Computed values

crystal	symmetry	system	theory	remark	result
AlB2-type HfB2	P6/mmm	+1.5% biaxial strain in the (10-10) plane	PET-MAD-S 1.6 (machine-learned potential)	-	min. optical phonon freq. at Γ (imag. as negative) 396.5 1/cm
B4 ZnO	-	Mg substitutional on Zn adjacent to a native Zn interstitial	r²SCAN	Mg_Zn–Zn_i(+2) has rearranged away from the named sites	pair binding energy for Mg_Zn^0 + Zn_i^2+ → (Mg_Zn–Zn_i)^2+ (isolated defects minus complex) 0.10 eV
rhombohedral Ca2HgUS6	R3	-	r2SCAN+rVV10	-	m_h (∥ ab) 2.2 m_e; m_h* along c 3.1 m_e
C11H15BO3	P-1	-	r2SCAN+rVV10	-	mean Bader effective charge Q_B of C 0.02 e; mean Bader effective charge Q_B of H 0.11 e; mean Bader effective charge Q_B of B 2.30 e; mean Bader effective charge Q_B of O -1.37 e
triclinic KNa2P3O9 (010) surface	P-1	top layer a half layer of O, then K, a half layer of O and P, from the bulk band edges	HSE	-	surface electron affinity χ 1.20 eV
orthorhombic BaSrZnP2	Cmc2_1	-	r2SCAN+rVV10 and r2SCAN	-	stiffness coefficient c11 107 GPa; stiffness coefficient c12 34.3 GPa; stiffness coefficient c13 29.9 GPa; stiffness coefficient c22 85.0 GPa; stiffness coefficient c23 39.1 GPa; stiffness coefficient c33 57.2 GPa
tetragonal Mo2WAl	P4/mmm	-	RPA@r2SCAN	-	E_form 0.03 eV per atom
Sr8Pd23HfO32	I-4m2	-	r²SCAN	-	density 7.90 g/cc; formation energy ΔE_cp relative to the most competing phases 55 meV/atom; E_coh 4.61 eV per atom; density of states at the Fermi energy 0.09 per eV per atom
tetragonal SrLa2YRu	P4/mmm	-	r²SCAN	-	Ru 4d PDOS per atom integrated over occupied states 7.5; ruthenium 4d band centre (filled states only, Fermi level at zero) -2.30 eV
B3N2P	Imm2	-	BLYP	-	conduction-band effective mass 0.37 m_e
trigonal Zr2VC3	P-3m1	-	PET-OMAD-S (machine-learned potential)	-	E_form -0.74 eV per atom
hexagonal Hf6IrTe2	P-62m	-	r²SCAN	-	ε_2 at 0.5 eV excluding the intraband (Drude) term 35; ε_2 at 0.75 eV excluding the intraband (Drude) term 51; ε_2 at 1 eV excluding the intraband (Drude) term 29; ε_2 at 1.25 eV excluding the intraband (Drude) term 27; ε_2 at 1.5 eV excluding the intraband (Drude) term 35; ε_2 at 2 eV excluding the intraband (Drude) term 21
cubic ZrTi3N4	Pm-3m	-	r²SCAN	-	plasma energy ħω_p 7.6 eV; root-mean-square Fermi velocity 0.73 ×10⁶ m/s; electron–phonon coupling-weighted log-average phonon energy ħω_log 27 meV; Allen–Dynes root-mean-square phonon frequency ω_2 36 meV; λ⟨ω²⟩ 1200 meV²; λ-weighted median phonon energy 24 meV
tetragonal Nb2AuSn (101) surface	I4/mmm	top layer Nb, then Au	r²SCAN	-	electron work function 3.38 eV
Mg4Zn3O7	R-3m	-3% biaxial strain in the (0001) plane	MACE-MPA-0+D3(BJ) (machine-learned potential)	-	cell volume per atom 9.2 A^3/atom
Cr5Si3	I4/mcm	neutral Cr vacancy, site 4b at 0 0.5 0.25, Cr-rich	r²SCAN	-	formation energy without structural relaxation 1.57 eV; change in net magnetic moment 1.9 Bohr magnetons
BaAg4Te3	P4/mmm	(102) surface, ending in Ag over AgTe	r2SCAN+rVV10	-	E_SS − E_V (filled surface states) 0.13 eV; mean tensile surface stress (τ_11 + τ_22)/2 0.3 N/m
tetragonal MoIr2Cu	I4/mmm	-	r²SCAN	without LO-TO splitting	highest phonon wavenumber at q = 0 (without LO–TO splitting) 209 1/cm
trigonal K3PuNb2O9	P-3m1	-	HSE	-	calculated band-gap energy 2.65 eV
orthorhombic Ti6TaNb2	Ibam	-	r²SCAN	-	CIELAB lightness L* 82; a* (CIELAB colour) -1; yellowness (b*) 3; C* value in CIELAB color space 3
monoclinic ZrVS3Se	Pm	-	MS-B86bl	-	magnetic moment 0.17 μB per atom
monoclinic Al5Te6	C2/m	fixed In5Te6 cell	HSE	-	calculated band-gap energy 0.00 eV
triclinic NiP2O7	P-1	-	r2SCAN+U shifted to the HSE06 gap	-	n(589 nm) at 53° from the a axis 2.38; RI at 589 nm (33° from the c axis) 2.89; n(589 nm) at 44° from the a axis 3.45
orthorhombic Pd6Cu5Au	Cmmm	-	r²SCAN	-	mean Bader effective charge Q_B of Pd -0.19 e; mean Bader effective charge Q_B of Cu 0.28 e; mean Bader effective charge Q_B of Au -0.22 e